Task: estimate the r²SCAN result for Ti5Al2Sn (I4/mmm, tetragonal).
Answer: elastic shear modulus 69.9 GPa, modulus of elasticity 175 GPa, lateral contraction ratio ν 0.25, ρ 5.03 g/cm^3, K 116 GPa and elastic anisotropy (universal index) 1.3

Q: What does r²SCAN give for PdAg2 (C2/m, monoclinic)?
A: The elastic shear modulus is 39.7 GPa, the modulus of elasticity is 108 GPa, the lateral contraction ratio ν is 0.36, the ρ is 10.9 g/cm^3, the K is 127 GPa and the elastic anisotropy (universal index) is 1.3.

Task: estimate the r2SCAN+rVV10 result for CrTeSe4 (C2/m, monoclinic).
Answer: elastic shear modulus 21.9 GPa, modulus of elasticity 54.1 GPa, lateral contraction ratio ν 0.24, ρ 5.67 g/cm^3, K 24.9 GPa and elastic anisotropy (universal index) 4.4

Q: What does r²SCAN give for Ag2Au5Zn (I4/mmm, tetragonal)?
A: The elastic shear modulus is 24.7 GPa, the modulus of elasticity is 70.0 GPa, the lateral contraction ratio ν is 0.41, the ρ is 15.4 g/cm^3, the K is 136 GPa and the elastic anisotropy (universal index) is 0.75.

Q: What does r²SCAN give for Sc5NiAl4 (P4/mmm)?
A: The elastic shear modulus is 42.9 GPa, the modulus of elasticity is 110 GPa, the lateral contraction ratio ν is 0.29, the ρ is 3.52 g/cm^3, the K is 86.6 GPa and the elastic anisotropy (universal index) is 4.3.

Task: estimate the r²SCAN result for HfZr9Al2 (P4/mmm).
Answer: elastic shear modulus 48.7 GPa, modulus of elasticity 125 GPa, lateral contraction ratio ν 0.28, ρ 6.70 g/cm^3, K 96.8 GPa and elastic anisotropy (universal index) 0.93

Task: estimate the r2SCAN+U result for Cu3Ge2Nb2O12 (Pn-3).
Answer: elastic shear modulus 126 GPa and modulus of elasticity 320 GPa

Q: What does r²SCAN give for La2ZnPdO6 (P21/c, monoclinic)?
A: The elastic shear modulus is 59.6 GPa, the modulus of elasticity is 159 GPa, the lateral contraction ratio ν is 0.33, the ρ is 7.27 g/cm^3, the K is 158 GPa and the elastic anisotropy (universal index) is 0.25.

Q: What does r²SCAN give for CsSc2PaS4 (R-3m, rhombohedral)?
A: The elastic shear modulus is 45 GPa and the modulus of elasticity is 113 GPa.

Q: What does r²SCAN give for NiSeS (P213)?
A: The elastic shear modulus is 61.6 GPa, the modulus of elasticity is 149 GPa, the lateral contraction ratio ν is 0.21, the ρ is 5.59 g/cm^3, the K is 84.3 GPa and the elastic anisotropy (universal index) is 0.00.

Q: What does r²SCAN give for Rb3Po4O12 (Im-3m, cubic)?
A: The elastic shear modulus is 87 GPa and the modulus of elasticity is 211 GPa.

Q: What does r²SCAN give for ZnAlON (Pca21)?
A: The elastic shear modulus is 82.1 GPa, the modulus of elasticity is 213 GPa, the lateral contraction ratio ν is 0.30, the ρ is 4.61 g/cm^3, the K is 177 GPa and the elastic anisotropy (universal index) is 0.14.

Task: estimate the r²SCAN result for ScAu2In (Fm-3m, cubic).
Answer: elastic shear modulus 25.3 GPa, modulus of elasticity 70.9 GPa, lateral contraction ratio ν 0.40, ρ 12 g/cm^3, K 117 GPa and elastic anisotropy (universal index) 7.0

Q: What does r2SCAN+D4 give for CNF5 (P1, triclinic)?
A: The elastic shear modulus is 3 GPa and the modulus of elasticity is 7 GPa.

Task: estimate the r2SCAN+U result for CuPt2GaO6 (C2/m, monoclinic).
Answer: elastic shear modulus 30 GPa and modulus of elasticity 80 GPa

Q: What does r2SCAN+U give for Cu5V2O10 (P-1)?
A: The elastic shear modulus is 36 GPa and the modulus of elasticity is 92 GPa.

Task: estimate the r²SCAN result for RbGeIO6 (P312).
Answer: elastic shear modulus 31.3 GPa, modulus of elasticity 80.4 GPa, lateral contraction ratio ν 0.29, ρ 4.48 g/cm^3, K 49.6 GPa and elastic anisotropy (universal index) 3.2

Task: estimate the r²SCAN result for Mn5Si3 (Cmmm, orthorhombic).
Answer: elastic shear modulus 85.3 GPa, modulus of elasticity 204 GPa, lateral contraction ratio ν 0.20, ρ 6.20 g/cm^3, K 111 GPa and elastic anisotropy (universal index) 0.54
Measurements on Mn5Si3 (P63/mcm) find a density of 5.985 g/cm³ (X-ray).

Q: What does r²SCAN give for Ba3HgAl2O5Te (P213, cubic)?
A: The elastic shear modulus is 40 GPa and the modulus of elasticity is 101 GPa.

Q: What does r2SCAN+rVV10 give for C12H14Br2I4N2Pb (P21/c, monoclinic)?
A: The elastic shear modulus is 4.8 GPa, the modulus of elasticity is 12.8 GPa, the lateral contraction ratio ν is 0.33, the ρ is 3.17 g/cm^3, the K is 11.6 GPa and the elastic anisotropy (universal index) is 2.4.

Q: What does r2SCAN+rVV10 give for Ba2AgN (R3m, rhombohedral)?
A: The elastic shear modulus is 13.6 GPa, the modulus of elasticity is 36.0 GPa, the lateral contraction ratio ν is 0.33, the ρ is 5.83 g/cm^3, the K is 34.4 GPa and the elastic anisotropy (universal index) is 0.96.

Q: What does r²SCAN give for Mg5Pd6As (Cmmm)?
A: The elastic shear modulus is 22.6 GPa, the modulus of elasticity is 63.4 GPa, the lateral contraction ratio ν is 0.40, the ρ is 7.39 g/cm^3, the K is 110 GPa and the elastic anisotropy (universal index) is 20.

Task: estimate the r²SCAN result for PdAl2 (Im-3m, cubic).
Answer: elastic shear modulus 50 GPa and modulus of elasticity 131 GPa

Q: What does r²SCAN give for Sr2Zn15Ga2 (R-3m)?
A: The elastic shear modulus is 53.0 GPa, the modulus of elasticity is 128 GPa, the lateral contraction ratio ν is 0.21, the ρ is 6.80 g/cm^3, the K is 73.2 GPa and the elastic anisotropy (universal index) is 0.05.

Task: estimate the r²SCAN result for ZrRh6Zn5 (Cmmm, orthorhombic).
Answer: elastic shear modulus 78.0 GPa, modulus of elasticity 206 GPa, lateral contraction ratio ν 0.32, ρ 10.3 g/cm^3, K 193 GPa and elastic anisotropy (universal index) 0.41

Task: estimate the r²SCAN result for Ba2Bi2O5 (P21/c, monoclinic).
Answer: elastic shear modulus 25.0 GPa, modulus of elasticity 64.1 GPa, lateral contraction ratio ν 0.28, ρ 7.56 g/cm^3, K 43.3 GPa and elastic anisotropy (universal index) 1.6

Q: What does r²SCAN give for Gd3WB7 (Cmcm, orthorhombic)?
A: The elastic shear modulus is 143 GPa, the modulus of elasticity is 334 GPa, the lateral contraction ratio ν is 0.17, the ρ is 9.04 g/cm^3, the K is 168 GPa and the elastic anisotropy (universal index) is 0.13.

Task: estimate the r²SCAN result for Ba2Ca5 (R-3m, rhombohedral).
Answer: elastic shear modulus 8.0 GPa, modulus of elasticity 20.1 GPa, lateral contraction ratio ν 0.26, ρ 2.34 g/cm^3, K 13.8 GPa and elastic anisotropy (universal index) 3.3

Q: What does r2SCAN+rVV10 give for phosphonium bromide (P4/nmm, tetragonal)?
A: The elastic shear modulus is 12 GPa and the modulus of elasticity is 30 GPa.

Q: What does r²SCAN give for Fe3Al2Si4 (Cmcm, orthorhombic)?
A: The elastic shear modulus is 125 GPa, the modulus of elasticity is 307 GPa, the lateral contraction ratio ν is 0.23, the ρ is 5.06 g/cm^3, the K is 190 GPa and the elastic anisotropy (universal index) is 0.10.

Task: estimate the r²SCAN result for Fe4SnSb12 (Im-3, cubic).
Answer: elastic shear modulus 48.2 GPa, modulus of elasticity 118 GPa, lateral contraction ratio ν 0.22, ρ 7.57 g/cm^3, K 71.5 GPa and elastic anisotropy (universal index) 0.44

Q: What does r²SCAN give for ThCr2Si2-type LaCo2Si2 (I4/mmm)?
A: The elastic shear modulus is 75 GPa and the modulus of elasticity is 184 GPa.